We ran r2SCAN+U on RbMnN₃O₆ [R3] and found that its unit cell volume (hexagonal axes) is 430.3 Å³, its number of atoms in the cell is 33 and its volume per atom is 13.04 Å³. We ran DFT (PBEsol) on aluminum ruthenium iron oxide (Al₂RuFeO₆) [C2/m] and found that its volume of the unit cell is 227.0 Å³ and its number of formula units Z is 2. When K3TeH [Pm-3m] is calculated with DFT (PBEsol), the volume of the conventional unit cell (5 atoms) is 148.0 Å³. We ran DFT (PBEsol) on gold indium antimonide (AuInSb) [I4mm] and found that its cell volume V (6 atoms) is 134.9 Å³. When SnHgAg₂TeSe₃ [Cm] is calculated with hybrid DFT (HSE06), the unit cell volume is 475.2 Å³ and the number of atoms in the cell is 16. When LaYAsSb [R3m] is calculated with hybrid DFT (HSE06), the cell volume (hexagonal axes) is 354.0 Å³, the number of atoms in the cell is 12 and the volume per atom is 29.50 Å³. We ran PET-MAD-S 1.6+D3(BJ) (machine-learned potential) on KNaMg₂Bi₂ intermetallic [P4mm] and found that its unit cell volume is 182.2 Å³, its number of atoms in the cell is 6 and its volume per atom is 30.37 Å³. We ran mBEEF on KH₂SI [Pmma] and found that its unit cell volume (10 atoms) is 316.1 Å³ and its volume per atom is 31.61 Å³.